First-principles data

When ordered In₀.₅Al₀.₅Sb in P4̄m2, tetragonal is calculated with HSE06 with spin-orbit coupling where it matters, at 300 K, the m*_DOS,e (HSE06) is 0.13 mₑ.
We ran HSE06 with spin-orbit coupling where it matters, at 300 K on ordered ZnSe₀.₂₅S₀.₇₅ in I4̄2m, tetragonal and found that its m*_DOS,e (HSE06) is 0.19 mₑ.
When strontium sulphate in I4₁/a, tetragonal is calculated with HSE06 with spin-orbit coupling where it matters, at 300 K, the m*_DOS,e (HSE06) is 0.45 mₑ.